Calculated properties

formula  space group  functional  result
Sr2TiPbO6  #225  LAK  volume of the conventional unit cell 553.0 Å³; number of atoms in the cell 40
Li2BeSn  #216  HSE  cell volume 234.5 Å³; number of atoms in the cell 16
ScPb2TaO6  #25  GGA-PBE  cell volume (10 atoms) 141.9 Å³
SnZr3O4F6  #225  SevenNet-0 (machine-learned potential)  unit-cell volume (Z = 8) 1349 Å³; volume per atom 12.05 Å³